Cu2P7 (#12) | DFT (r2SCAN) (remark: without LO-TO splitting) | top optical phonon: 503 cm-1
PuCs2Br5Cl (#8) | r2SCAN+U | sizes of spin moments (with spin-orbit coupling, Pu): 3.73 μB
PtCoMn2N (#123) | DFT (r2SCAN) | log moment slope with log volume: 0.82 | hydrostatic bulk modulus: 161 GPa
beta-Li3N (P63/mmc) | DFT (r2SCAN) | gap slope with pressure: 0.9 meV/GPa | calculated gap slope with log volume: -0.07 eV | calculated least direct gap slope with log volume: -0.42 eV | hydrostatic bulk modulus: 71.4 GPa
TiGeF6 (#148), start: r²SCAN | GW (G0W0 from r2SCAN) | calculated band gap: 7.83 eV
NiSrF6 (#166), -4.5% (11-20) biaxial strain, out-of-plane dimension fixed | DFT (r2SCAN) | mean distance to the nearest neighbour: 1.849 Å | shortest distance from Ni to its first shell of neighbours: 1.752 Å | longest distance from Ni to its first shell of neighbours: 1.758 Å
V2TaC (#63) | DFT (PBEsol) | lowest optical phonon at the zone centre (negative if imaginary): 133.7 cm⁻¹
RuNiCaB2 (#15) | DFT (r2SCAN) | shear modulus: 53 GPa | Young's modulus: 142 GPa
La4YS4 (I4/m) | r2SCAN+rVV10 | states at the Fermi level: 0.69 per eV per atom
C2H6MnO6P2 (#2) | r2SCAN+rVV10 | Curie Weiss temperature: -3.0 K
Al5NiSc (#123) | DFT (r2SCAN) | reflectance (450 nm): 53 % | reflectance (550 nm): 57 % | reflectance (633 nm): 55 % | reflectance (650 nm): 54 %
Nb6C5H (#12) | isotropic Eliashberg theory in r2SCAN | superconducting temperature by isotropic Eliashberg theory in r2SCAN: 10.4 K
In3SeF7 (#156) | r2SCAN+rVV10 shifted to the HSE06 gap | refractive index at long wavelengths: 1.60 | electronic permittivity: 2.56 | refractive index at 589 nm: 1.63 | birefringence at long wavelengths: 0.003 | birefringence at 589 nm: 0.009 | Abbe number: 25
HgSe (#59) | r2SCAN+rVV10 | mean Bader basin volume (Hg): 26.3 Å³ | mean Bader basin volume (Se): 29.5 Å³
MoBiN3 (#63), -2% isotropic strain within the (001) plane | hybrid DFT (HSE06) | volume: 14.1 Å³/atom
Al2MgCa2Si3O12 (#2) | DFT (r2SCAN) | calculated least direct gap: 5.88 eV
Ta2Te3 (#12), -1% isotropic strain within the (001) plane | r2SCAN+D3(BJ) | density of states within about 0.2 eV of the Fermi level: 0.366 states/eV per atom | energy relative to the unstrained cell: 1.899 meV/atom | mean in-plane stress, positive in tension: -1.029 GPa
HfAgKTe2Se (#11), antisite Te on the Se sublattice (Te_Se), in the growth limit that most favours this defect | r2SCAN+rVV10 with HSE06 band edges | formation energy with Fermi level in mid gap: 0.19 eV
Y2Pt2Zn15 (R-3m) | DFT (r2SCAN) | unscreened plasma energy of free electrons: 4.26 eV | least unscreened plasma energy over polarisations: 3.90 eV | lowest plasmon: 13.72 eV | plasmonic quality −ε1/ε2 at 633 nm: 0.61 | sunlight absorbed by an opaque piece: 32 % | daylight through a 10 nm film: 28 %
Hf3NiRh2InAl2 (Amm2) | DFT (r2SCAN) | bulk modulus: 158 GPa
C14 Laves phase Cu3Mg2Si, start: r²SCAN | G0W0 from r2SCAN | lifetime of electrons at 2 eV by G0W0: 14.8 fs | inelastic mean free path of electrons at 2 eV by G0W0: 9.4 nm | lifetime of holes at 2 eV by G0W0: 12.8 fs | inelastic mean free path of holes at 2 eV by G0W0: 5.1 nm | inelastic mean free path of electrons at 5 eV by G0W0: 2.4 nm
NpSrBa2O6 (#14) | r2SCAN+U | quadrupole coupling size (Sr): 11.7 MHz | highest NQR line (Sr): 1.93 MHz
YRu2As2 (I4/mmm) | DFT (r2SCAN) | states at the Fermi level: 0.41 per eV per atom
PtSiBi (#12) | DFT (r2SCAN) | calculated band gap: 0.00 eV